| Compound | Space group | Theory | Remark | Result |
|---|---|---|---|---|
| Co4Cr3YO12 | Im-3, No. 204 | r²SCAN | another spin order may be lower | net magnetic moment 9.0 μB/formula unit |
| CoCePN | P4/nmm, No. 129 | r2SCAN+rVV10 | the magnetic order is undecided | net magnetic moment 0.57 μB per formula unit |